tetragonal NiAu$_{3}$ [#123], neutral C interstitial (C$_\text{i}$), 32-atom host supercell / r²SCAN+SOC (remark: doubtful: the average over energy may be far from the value at the Fermi level itself, and can even change the other way) / D(E) averaged from about 0.4 eV below to about 0.4 eV above E$_{F}$: 0.531 states/eV per atom
Hf3TaS2Te5Se [Pm], -3% biaxial strain in the (010) plane / MS-B86bl / D(E) averaged from about 0.4 eV below to about 0.4 eV above E$_{F}$: 0.382 states/eV per atom
monoclinic Co$_{3}$Au$_{3}$In$_{2}$ [#6] / HSE06 / D(E) averaged from about 0.4 eV below to about 0.4 eV above E$_{F}$: 0.283 states/eV per atom / largest local magnetic moment (spin contribution): 1.960 μB
C8H24Cl2AgN4O8 [P-1, No. 2] / PBEsol+D3(BJ) / D(E) averaged from about 0.4 eV below to about 0.4 eV above E$_{F}$: 0.060 states/eV per atom
orthorhombic YScZr$_{6}$Cu$_{4}$ [#25] / r2SCAN / D(E) averaged from about 0.4 eV below to about 0.4 eV above E$_{F}$: 0.893 states/eV per atom / energy per atom referenced to the I4mm atomic arrangement: -0.528 meV/atom
hexagonal InAs [#194] / rSCAN / D(E) averaged from about 0.4 eV below to about 0.4 eV above E$_{F}$: 0.387 states/eV per atom
tetragonal Zr$_{2}$ScFe$_{2}$Cu [#107], (110) biaxial strain, ε = +2.4% / r2SCAN / D(E) averaged from about 0.4 eV below to about 0.4 eV above E$_{F}$: 0.599 states/eV per atom / strain energy: 14.33 meV/atom / average in-plane stress (tensile positive): 5.906 GPa
ScZr4 [C2/m], neutral Zr interstitial, 30-atom cell / PBEsol / D(E) averaged from about 0.4 eV below to about 0.4 eV above E$_{F}$: 1.278 states/eV per atom